Calculations on tetragonal Pt3Mg5 (I4/mcm) with r2SCAN yield a minimum Mg–Mg interatomic distance of 2.66 Å, a minimum Pt–Pt interatomic distance of 2.66 Å and a minimum magnesium–platinum bond distance d_min of 2.69 Å. Calculations on the (0001) rhombohedral Sb3AsTe6 surface (R3m) with r²SCAN+D4 yield a specific surface energy of 0.14 J/m2. Calculations on Ca2Mg3Al (R-3m) with r2SCAN yield a Mg NQCC (absolute value) of 1.14 MHz, a highest ν_NQR(Mg) of 0.317 MHz, an EFG tensor eigenvalue Vzz for Al of 0.61 ×10²¹ V/m², an Al quadrupolar asymmetry parameter ηQ of 0.00, an Al NQCC (absolute value) of 2.17 MHz and a highest ν_NQR(Al) of 0.651 MHz. Calculations on orthorhombic Cr5Ta (Cmmm) with HSE06 yield a D(E) averaged from about 0.2 eV below to about 0.2 eV above EF of 0.426 states/eV per atom. Calculations on ZrInSn (Cmcm) with r2SCAN yield an enthalpy of formation of -0.42 eV atom⁻¹. With r²SCAN+rVV10, we obtain for triclinic AlGaMgTeSe3 (P1) a maximum phonon frequency of 381 1/cm, a highest LO phonon frequency at Γ of 381 1/cm, a mean vibrational frequency of 179 1/cm, a θD (from mean phonon frequency) of 344 K, a width of the largest phonon bandgap of 30 1/cm and a zero-point energy correction of 33.4 meV/atom. With r2SCAN, we obtain for orthorhombic Ru5Cr (Amm2) a bulk modulus of 286 GPa. With r2SCAN, we obtain for orthorhombic PtZn2O4 (Imma) (temperature: 300 K) an ω at 50% κph accumulation of 53 1/cm and an ω at 90% κph accumulation of 134 1/cm.